Computed values

CaGa2O4 (space group Pna21), interstitial H, in the growth that favours it most by r2SCAN with HSE06 band edges -> formation energy in the +1 charge state with the Fermi level at the valence band maximum -2.32 eV, formation energy in the -1 charge state with the Fermi level at the valence band maximum 6.03 eV
AlGa2N3 (space group Imm2), native Ga interstitial (Ga_i), Δμ at the growth limit of lowest defect ΔHf by r2SCAN with HSE06 band edges -> formation energy in the +2 charge state with the Fermi level at the valence band maximum 3.18 eV, formation energy in the +1 charge state with the Fermi level at the valence band maximum 5.77 eV, formation energy in the 0 charge state with the Fermi level at the valence band maximum 9.24 eV, formation energy in the -1 charge state with the Fermi level at the valence band maximum 13.00 eV, formation energy in the -2 charge state with the Fermi level at the valence band maximum 17.43 eV
ordered Mg0.2Cd0.8Se (space group I-4), Cd on the Mg site (CdMg), Δμ at the growth limit of lowest defect ΔHf by r2SCAN+rVV10 with HSE06 band edges -> formation energy in the +2 charge state with the Fermi level at the valence band maximum 0.76 eV, formation energy in the 0 charge state with the Fermi level at the valence band maximum -0.01 eV
α-cristobalite GeO2 (space group P41212), As at the Ge position (AsGe), Δμ at the growth limit of lowest defect ΔHf by r2SCAN with HSE06 band edges -> formation energy in the +1 charge state with the Fermi level at the valence band maximum -2.81 eV, formation energy in the -1 charge state with the Fermi level at the valence band maximum 5.13 eV
AgCu2PSe4 (space group I-42m), Se vacancy, in the growth that favours it most by r2SCAN with HSE06 band edges (remark: further charges may be stable) -> formation energy in the 0 charge state with the Fermi level at the valence band maximum 1.24 eV
ordered SnTe0.5S1.5 (space group C2/m), S on the Sn site (SSn), Wyckoff position 4i (0.25, 0, 0.5), at the chemical potential limit that most favours the defect by r2SCAN+rVV10 with HSE06 band edges (remark: further charges may be stable) -> formation energy in the +2 charge state with the Fermi level at the valence band maximum 2.08 eV, formation energy in the +1 charge state with the Fermi level at the valence band maximum 2.64 eV, formation energy in the 0 charge state with the Fermi level at the valence band maximum 2.49 eV
hexagonal MoTe2, Ta at the Mo position (TaMo), Δμ at the growth limit of lowest defect ΔHf by r2SCAN+rVV10 with HSE06 band edges -> formation energy in the 0 charge state with the Fermi level at the valence band maximum 0.40 eV, formation energy in the -1 charge state with the Fermi level at the valence band maximum 0.48 eV
ScY3O6 (space group Cmc21), Zr at the Y position (ZrY), 8b position, fractional coordinates 0.2, 0.39, 0.05, optimal growth conditions for forming the defect by r2SCAN with HSE06 band edges -> formation energy in the +1 charge state with the Fermi level at the valence band maximum -3.97 eV, formation energy in the 0 charge state with the Fermi level at the valence band maximum 0.53 eV, formation energy in the -1 charge state with the Fermi level at the valence band maximum 5.81 eV
GaInZn3O6 (space group R3m), O vacancy (VO), under growth conditions most conducive to the defect, on the 3a site at (0, 0, 0.35) by r2SCAN with HSE06 band edges -> formation energy in the +2 charge state with the Fermi level at the valence band maximum -3.23 eV
Ga6Ca5O14 (space group Cmc21), Ga on the Ca site (GaCa), 8b position, fractional coordinates 0.16, 0.4, 0.5, optimal growth conditions for forming the defect by r2SCAN with HSE06 band edges -> formation energy in the +1 charge state with the Fermi level at the valence band maximum -1.93 eV, formation energy in the -1 charge state with the Fermi level at the valence band maximum 6.17 eV
galena (PbS) (space group Fm-3m), native S interstitial (S_i), Δμ at the growth limit of lowest defect ΔHf by r2SCAN+rVV10 with HSE06 band edges (remark: further charges may be stable) -> formation energy in the 0 charge state with the Fermi level at the valence band maximum 1.68 eV, formation energy in the -2 charge state with the Fermi level at the valence band maximum 3.33 eV
TiBa2S4 (space group P21/m), Nb at the Ti position (NbTi), Δμ at the growth limit of lowest defect ΔHf by r2SCAN+rVV10 with HSE06 band edges (remark: further charges may be stable) -> formation energy in the +1 charge state with the Fermi level at the valence band maximum -1.31 eV, formation energy in the 0 charge state with the Fermi level at the valence band maximum 1.15 eV
YBO2Se (space group Cmc21), Y vacancy (VY), Δμ at the growth limit of lowest defect ΔHf by r2SCAN with HSE06 band edges -> formation energy in the +1 charge state with the Fermi level at the valence band maximum 2.90 eV, formation energy in the 0 charge state with the Fermi level at the valence band maximum 4.40 eV, formation energy in the -1 charge state with the Fermi level at the valence band maximum 4.97 eV, formation energy in the -2 charge state with the Fermi level at the valence band maximum 5.71 eV, formation energy in the -3 charge state with the Fermi level at the valence band maximum 7.59 eV
SnAlCuSe4 (space group I-4), Al vacancy (VAl), Δμ at the growth limit of lowest defect ΔHf by r2SCAN+rVV10 with HSE06 band edges (remark: further charges may be stable) -> formation energy in the -2 charge state with the Fermi level at the valence band maximum 3.88 eV, formation energy in the -3 charge state with the Fermi level at the valence band maximum 5.09 eV
ordered Ga0.5Al0.5P (space group P-4m2), P vacancy (VP), Δμ at the growth limit of lowest defect ΔHf by r2SCAN with HSE06 band edges (remark: further charges may be stable) -> formation energy in the +3 charge state with the Fermi level at the valence band maximum 1.22 eV, formation energy in the +2 charge state with the Fermi level at the valence band maximum 1.50 eV, formation energy in the +1 charge state with the Fermi level at the valence band maximum 1.70 eV, formation energy in the 0 charge state with the Fermi level at the valence band maximum 3.17 eV, formation energy in the -1 charge state with the Fermi level at the valence band maximum 4.73 eV, formation energy in the -2 charge state with the Fermi level at the valence band maximum 7.13 eV
CuKS (space group Pnma), F at the S position (FS), Δμ at the growth limit of lowest defect ΔHf by r2SCAN+rVV10 with HSE06 band edges -> formation energy in the +1 charge state with the Fermi level at the valence band maximum 1.39 eV, formation energy in the 0 charge state with the Fermi level at the valence band maximum 2.95 eV, formation energy in the -1 charge state with the Fermi level at the valence band maximum 4.76 eV
half-Heusler RhZrSb, N at the Sb position (NSb), Δμ at the growth limit of lowest defect ΔHf by r2SCAN with HSE06 band edges -> formation energy in the -4 charge state with the Fermi level at the valence band maximum 9.76 eV
CdAg2SiTeSe3 (space group Cm), Se vacancy (VSe), under growth conditions most conducive to the defect, on the 2a site at (0.85, 0, 0.7) by r2SCAN+rVV10 with HSE06 band edges -> formation energy in the +2 charge state with the Fermi level at the valence band maximum 1.37 eV, formation energy in the +1 charge state with the Fermi level at the valence band maximum 1.91 eV, formation energy in the 0 charge state with the Fermi level at the valence band maximum 1.30 eV, formation energy in the -1 charge state with the Fermi level at the valence band maximum 2.32 eV, formation energy in the -2 charge state with the Fermi level at the valence band maximum 3.74 eV, formation energy in the -3 charge state with the Fermi level at the valence band maximum 5.46 eV
MgGe2O5 (space group P-1), O vacancy (VO), Wyckoff position 2i (0.12, 0.95, 0.25), at the chemical potential limit that most favours the defect by r2SCAN with HSE06 band edges (remark: further charges may be stable) -> formation energy in the +2 charge state with the Fermi level at the valence band maximum -3.76 eV, formation energy in the +1 charge state with the Fermi level at the valence band maximum -0.73 eV, formation energy in the 0 charge state with the Fermi level at the valence band maximum 2.12 eV, formation energy in the -1 charge state with the Fermi level at the valence band maximum 6.68 eV, formation energy in the -2 charge state with the Fermi level at the valence band maximum 11.43 eV
Tl2I3O9 (space group P-1), Cl at the O position (ClO), 2i, frac. coords. 0.41 0.2 0.41, atomic μ fixed by the host's decomposition phases by r2SCAN with HSE06 band edges -> formation energy in the +1 charge state with the Fermi level at the valence band maximum 0.38 eV, formation energy in the -1 charge state with the Fermi level at the valence band maximum 4.39 eV
Zn4TeSe3 (space group P-43m), Se on Te's site, in the growth that favours it most by r2SCAN+rVV10 with HSE06 band edges (remark: Its formation energy is below zero at every Fermi level, so either the crystal takes up this defect in bulk, or a competing phase that would limit it isn't listed) -> formation energy in the 0 charge state with the Fermi level at the valence band maximum -0.12 eV
SnMgCu2Te4 (space group I-4), interstitial H (H_i), Δμ at the growth limit of lowest defect ΔHf by r2SCAN+rVV10 with HSE06 band edges -> formation energy in the +1 charge state with the Fermi level at the valence band maximum 1.32 eV, formation energy in the 0 charge state with the Fermi level at the valence band maximum 2.01 eV, formation energy in the -1 charge state with the Fermi level at the valence band maximum 3.08 eV
stibnite Sb2S3 (space group Pnma), S vacancy, site 4c at 0.2 0.25 0.31, in the growth that favours it most by r2SCAN+rVV10 with HSE06 band edges (remark: further charges may be stable) -> formation energy in the +2 charge state with the Fermi level at the valence band maximum -1.12 eV, formation energy in the 0 charge state with the Fermi level at the valence band maximum 1.19 eV
Ga2ZnSe4 (space group P-42m), Zn on the Ga site (ZnGa), Δμ at the growth limit of lowest defect ΔHf by r2SCAN with HSE06 band edges (remark: further charges may be stable) -> formation energy in the 0 charge state with the Fermi level at the valence band maximum 0.87 eV, formation energy in the -1 charge state with the Fermi level at the valence band maximum 1.40 eV